Compound  Symmetry  Theory  Unit cell volume (Z = 1) [Å³]
Co3Pd5Ni2  P3m1  EAM (force field)  131.7